DFT results

brookite TiO$_2$ | r2SCANh | cell volume V (24 atoms): 254.9 Å³ | volume per atom: 10.62 Å³
Zr$_2$TaNbGe$_2$ (space group P-4m2, #115) | PET-MAD-S 1.6 (machine-learned potential) | cell volume V: 112.6 Å³ | number of formula units Z: 1 | volume per atom: 18.77 Å³
MoCo$_3$Ni$_3$ (space group P6$_3$/mmc, #194) | r²SCAN | cell volume V: 163.8 Å³ | number of formula units Z: 2 | volume per atom: 11.70 Å³
Au3Cu (space group Pmmn) | MACE-MPA-0 (machine-learned potential) | cell volume V (Z = 2): 134.2 Å³ | volume per atom: 16.77 Å³
Au$_3$TaTe$_4$ (space group I-42m, #121) | r2SCAN+rVV10 | cell volume V (Z = 2): 484.2 Å³ | volume per atom: 30.26 Å³
C$_{18}$H$_4$F$_4$N$_4$S$_4$ (space group P-1, #2) | HSE06+D3 | cell volume V: 426.9 Å³ | number of atoms in the cell: 34 | volume per atom: 12.56 Å³
Li$_2$YScSe$_4$ (space group P2/m, #10) | PET-OMat-S (machine-learned potential) | cell volume V: 176.5 Å³ | number of formula units Z: 1 | volume per atom: 22.06 Å³
Ta$_3$S$_2$ (space group I4/mmm, #139) | r2SCAN+D3(BJ) (remark: doubtful: two programs disagree under rVV10) | cell volume V: 170.3 Å³ | number of atoms in the cell: 10